Computed values

## potassium cadmium antimonide K2CdSb2 (C2/m, no. 12)
r2SCAN+rVV10 results
unit cell volume (Z = 4): 657.8 Å³

## Sr2Cu (C2/m)
r2SCAN+rVV10 results
unit cell volume (Z = 4): 453.8 Å³